r2SCAN+U+rVV10 predicts that tetragonal K2LiFeCl6 in I4/mcm has a cell volume V of 933.2 Å³, a number of atoms in the cell of 40 and a volume per atom of 23.33 Å³.

hybrid DFT (HSE06) gives monoclinic WCr10 in C2/m a unit cell volume of 255.4 Å³ and a number of formula units Z of 2.

DFT-PBE gives hexagonal tungsten mononitride in P63/mmc a cell volume (4 atoms) of 40.68 Å³.

RPBE gives nine-layer rhombohedral barium ruthenate a volume of the unit cell (hexagonal axes) of 658.8 Å³ and a number of formula units Z of 9.

MACE-MPA-0 (machine-learned potential) predicts that tetragonal VHg2 in I4/mmm has a unit cell volume of 118.1 Å³ and a number of atoms in the cell of 6.

DFT-PBEsol predicts that monoclinic Mn4Pd8MgGaBi2 in C2/m has a volume of the unit cell of 510.1 Å³ and a number of atoms in the cell of 32.

Stillinger-Weber (force field) predicts that cubic Cd3HgTe4 in P-43m has a unit cell volume of 271.3 Å³ and a number of formula units Z of 1.

DFT (r2SCAN) predicts that orthorhombic Sr2GaSi3 in Fmmm has a volume of the conventional unit cell of 1110 Å³, a number of atoms in the cell of 48 and a volume per atom of 23.13 Å³.